DFT results

Formula, Symmetry, Method, Result
ZrSc₂Y, No. 38, DFT-r2SCAN, mean Bader charge (Y) 0.78 e; mean Bader charge (Sc) 0.47 e; mean Bader charge (Zr) -1.72 e
VBiPbO₅, No. 12, DFT-r2SCAN, mean Bader charge (Pb) 1.48 e; mean Bader charge (Bi) 1.99 e; mean Bader charge (V) 2.24 e; mean Bader charge (O) -1.14 e
Hf₃CP₂, No. 164, DFT-r2SCAN, mean Bader charge (Hf) 1.88 e; mean Bader charge (C) -2.18 e; mean Bader charge (P) -1.73 e
AlZn₃Ag₃, No. 176, DFT-r2SCAN, mean Bader charge (Ag) -0.46 e; mean Bader charge (Zn) 0.12 e; mean Bader charge (Al) 1.00 e
Fe₂Mn₅Cr, No. 139, DFT-r2SCAN, mean Bader charge (Cr) 0.25 e; mean Bader charge (Mn) 0.10 e; mean Bader charge (Fe) -0.38 e
InCa₃N₃, No. 14, DFT-r2SCAN, mean Bader charge (Ca) 1.43 e; mean Bader charge (In) 1.20 e; mean Bader charge (N) -1.83 e
YCo2SiB, I4mm, DFT-r2SCAN, mean Bader charge (Y) 1.71 e; mean Bader charge (Co) -0.45 e; mean Bader charge (Si) -0.13 e; mean Bader charge (B) -0.68 e
Bi₂CaBa₂, No. 72, r²SCAN+rVV10, mean Bader charge (Ba) 1.29 e; mean Bader charge (Ca) 1.31 e; mean Bader charge (Bi) -1.95 e
La₅B₃O₁₃, No. 176, DFT-r2SCAN, mean Bader charge (La) 2.20 e; mean Bader charge (B) 2.42 e; mean Bader charge (O) -1.40 e
Ba₃Ge₂Bi₃, No. 12, r²SCAN+rVV10, mean Bader charge (Ba) 1.25 e; mean Bader charge (Ge) -0.62 e; mean Bader charge (Bi) -0.84 e
Cr4O2SeS, Pm, DFT-r2SCAN, mean Bader charge (Cr) 1.28 e; mean Bader charge (O) -1.34 e; mean Bader charge (Se) -1.16 e; mean Bader charge (S) -1.28 e
C15H11Br2MnN3, C2/c, r²SCAN+rVV10, mean Bader charge (Mn) 1.38 e; mean Bader charge (C) 0.20 e; mean Bader charge (N) -1.36 e; mean Bader charge (H) 0.10 e; mean Bader charge (Br) -0.71 e
C12H11ClN4O, P-1, r²SCAN+rVV10, mean Bader charge (C) 0.40 e; mean Bader charge (H) 0.17 e; mean Bader charge (O) -1.20 e; mean Bader charge (N) -1.30 e; mean Bader charge (Cl) -0.23 e
AlMnGe, No. 8, DFT-r2SCAN, mean Bader charge (Mn) -0.14 e; mean Bader charge (Al) 1.16 e; mean Bader charge (Ge) -1.01 e
C₄H₁₀Cl₄MoO₂, No. 9, r²SCAN+rVV10, mean Bader charge (Mo) 2.01 e; mean Bader charge (H) 0.08 e; mean Bader charge (C) 0.40 e; mean Bader charge (O) -1.11 e; mean Bader charge (Cl) -0.55 e
Sn₂ZnPdBa, No. 129, DFT-r2SCAN, mean Bader charge (Ba) 1.26 e; mean Bader charge (Pd) -0.91 e; mean Bader charge (Zn) -0.09 e; mean Bader charge (Sn) -0.13 e
Sn₃Ti₅Zr, No. 193, DFT-r2SCAN, mean Bader charge (Zr) 0.72 e; mean Bader charge (Ti) 0.80 e; mean Bader charge (Sn) -1.58 e
Rb3Tl2Br5, C2/m, r²SCAN+rVV10, mean Bader charge (Rb) 0.83 e; mean Bader charge (Tl) 0.67 e; mean Bader charge (Br) -0.77 e
In₈Mg₃, No. 12, DFT-r2SCAN, mean Bader charge (Mg) 1.41 e; mean Bader charge (In) -0.53 e
Ca2RhGa3, P63/mmc, DFT-r2SCAN, mean Bader charge (Ca) 1.31 e; mean Bader charge (Rh) -1.24 e; mean Bader charge (Ga) -0.46 e
TaNiRhPt, I-4m2, DFT-r2SCAN, mean Bader charge (Ta) 1.64 e; mean Bader charge (Ni) -0.08 e; mean Bader charge (Rh) -0.54 e; mean Bader charge (Pt) -1.01 e
Nb₃SnS₆, No. 193, DFT-r2SCAN, mean Bader charge (Sn) 1.20 e; mean Bader charge (Nb) 1.60 e; mean Bader charge (S) -1.00 e
Mn₂Ca₂O₅, No. 55, r²SCAN+U, mean Bader charge (Ca) 1.60 e; mean Bader charge (Mn) 1.74 e; mean Bader charge (O) -1.33 e
Au₂SrBaSb₂, No. 164, r²SCAN+rVV10, mean Bader charge (Ba) 1.35 e; mean Bader charge (Sr) 1.46 e; mean Bader charge (Au) -0.85 e; mean Bader charge (Sb) -0.55 e